DFT results

Formula, Space group, Theory, Plasma frequency [eV], Rms Fermi velocity [×10⁵ m/s], Resistivity times mean free path [×10⁻¹⁶ Ω m²], Lowest plasma frequency [eV], Highest plasma frequency [eV], Resistivity times mean free path along best axis [×10⁻¹⁶ Ω m²]
orthorhombic Sc2La2O5, "Imma, orthorhombic", r2SCAN, 0.44, 1.95, 552, 0.08, 0.54, 350